{"formula": "K2CdSn", "sg": "Cmcm", "case": "temperature: 300, doping: 20", "xc": "r2SCAN meta-GGA", "complexity factor (p-type, 10²⁰ carriers/cm³, 300 K)": 1.0, "peak thermoelectric power factor (PF) for holes at 300 K with a constant relaxation time of 10 fs [μW/(cm K²)]": 4.1, "doping-optimized p-type power factor along the most favorable axis at 300 K for a 10 fs scattering time [μW/(cm K²)]": 6.2, "thermoelectric power factor (PF) anisotropy ratio, best/worst axis, with hole doping optimised for the best axis (T = 300 K)": 3.5, "two-signed thermoelectric power at T = 300 K [μV K⁻¹]": 62}